DFT results

Formula & Symmetry & Method & Remark & Result \\
\hline
Cs2AgAuBr6 & I4/mmm & r2SCAN+rVV10 & or more & effective electron mass mn* in the direction of largest mass 50 m_e; m*_max (electrons and holes, all directions) 50 m_e \\
MoSeS & P-6m2 & a calculation of effective masses (r2SCAN on HSE06+D3's structure, without spin-orbit coupling) & or more & effective electron mass mn* in the direction of largest mass 50 m_e \\
tetragonal Cs2AgAuCl6 & I4/mmm & DFT-r2SCAN & or more & effective electron mass mn* in the direction of largest mass 50 m_e; maximum electron or hole effective mass over all directions (r2SCAN) 50 m_e \\